Calculated properties

PtCuO2 (space group Pmna), temperature: 300 by Boltzmann equation in r2SCAN+U -> average frequency-normalised phonon broadening at 300 K from r2SCAN+U Boltzmann transport calculations 0.57 %, coherence fraction κ_C/κ_L at 300 K (r2SCAN+U, BTE) 0.20 %